First-principles data

With DFT-r2SCAN, we obtain for triclinic Bi₂Cu₅B₄O₁₄ (P-1, no. 2) (at a temperature of 300 K) a frequency below which heat is carried (50%) of 42 cm-1.
Calculations on K3CeBi2Te6 (C2/m) with r²SCAN+rVV10 yield a nearest neighbours (Bi–Te) of 3.15 Å, a nearest neighbours (Ce–Te) of 3.21 Å and a nearest neighbours (K–Te) of 3.48 Å.
With r²SCAN+rVV10, we obtain for TiAl(110) [P4/mmm] on a Ru₂B₃(10-12) [P6₃/mmc] substrate a work of separation of 4.28 J/m², a shortest distance across of 2.08 Å and a contact potential of -0.904 eV.
Calculations on p-type transport in monoclinic HgGeSe (C2/m, no. 12) with r²SCAN + SOC (remark: The undoped crystal's own electrons and holes change the coefficient by 10 μV/K or more up to 10²⁰ per cm³ at 300 K, up to 10²⁰ at 600 K and up to 10²⁰ at 900 K, and the second set's often at heavier doping and lower temperature too. Those values, of which some even have their sign reversed, hang on the overlap, and on giving electrons and holes the same relaxation time. r2SCAN can close a real gap. HSE06 gives these bands no gap) yield a Seebeck coefficient at 600 K (doping 1e+18 per cm³) of -31 μV/K, a Seebeck coefficient at 600 K (doping 1e+19 per cm³) of -31 μV/K, a Seebeck coefficient at 600 K (doping 1e+20 per cm³) of -27 μV/K and a Seebeck coefficient at 600 K (doping 1e+21 per cm³) of 20 μV/K.
With r²SCAN+rVV10, we obtain for V3WSe8 (Cm) (at 600 K) a frequency below which heat is carried (50%) of 58 cm-1 and a frequency below which heat is carried (90%) of 106 cm-1.
Calculations on Li2CrTi2S6 (C2/m) with DFT-r2SCAN yield a distance to the next valence band of its spin of 0.83 eV.
With r²SCAN + SOC, we obtain for cubic Cs₂KGdI₆ (Fm-3m, no. 225) an orbital moments (spins along a, Gd) of 0.023 μB.
With PET-MAD-S 1.6 (machine-learned potential), we obtain for Mo15Sn2Se19 (R-3c) (-3% biaxial strain in the (0001) plane) (remark: without LO-TO splitting) a top optical phonon of 278 cm⁻¹.
With DFT-r2SCAN, we obtain for orthorhombic BaAu₁₀In (Pmmm, no. 47) a plasma frequency of 4.50 eV, a rms Fermi velocity of 6.90 ×10⁵ m/s, a resistivity times mean free path of 18.0 ×10⁻¹⁶ Ω m², a lowest plasma frequency of 3.92 eV, a highest plasma frequency of 5.11 eV and a resistivity times mean free path along best axis of 15.6 ×10⁻¹⁶ Ω m².
With DFT-r2SCAN, we obtain for hexagonal K₆MgO₄ (P6₃mc, no. 186) (remark: signs depend on the cell's orientation) a Pockels coefficient (r33) of 1.68 pm/V, a Pockels coefficient (r13) of 0.44 pm/V and a Pockels coefficient (r51) of -0.43 pm/V.
With DFT-r2SCAN, we obtain for Sr2ScGaS5 (Cmc21) an energy of formation of -1.97 eV per atom.
Calculations on orthorhombic zinc germanium nitride (Pna2₁, no. 33) with RPBE yield an energy of formation of -0.03 eV per atom.
Calculations on V2Co2CuSb3 (P3m1) (temperature: 300) with Boltzmann equation in PET-MAD, on a structure that the potential relaxed and DFT didn't yield a mean lattice thermal conductivity at 300 K by the Boltzmann equation in a learned potential of 5.65 W/(m K), a lattice thermal conductivity in its best direction at 300 K by the Boltzmann equation in a learned potential of 6.41 W/(m K), a lattice thermal conductivity in its worst direction at 300 K by the Boltzmann equation in a learned potential of 4.13 W/(m K), a ratio of the best direction's lattice thermal conductivity to the worst's at 300 K by the Boltzmann equation in a learned potential of 1.55, a mean lattice thermal conductivity with one isotope of each element at 300 K by the Boltzmann equation in a learned potential of 5.68 W/(m K) and a mean width of the phonons, as a share of their frequency, at 300 K by the Boltzmann equation in a learned potential of 1.01 %.
Calculations on orthorhombic ordered Hf₀.₅Ti₁.₅N (Amm2, no. 38) with DFT-r2SCAN yield a mean Bader basin volume (Hf) of 18.1 Å³, a mean Bader basin volume (Ti) of 12.1 Å³ and a mean Bader basin volume (N) of 11.9 Å³.
With DFT-r2SCAN, we obtain for tetragonal HgMn₆Te₇ (I-4m2, no. 119) a net moment of 2.14 μB per atom.
Calculations on ScPdSn2 (P4/mmm) with DFT-r2SCAN yield a mean Bader charge (Sc) of 1.46 e, a mean Bader charge (Pd) of -0.80 e and a mean Bader charge (Sn) of -0.33 e.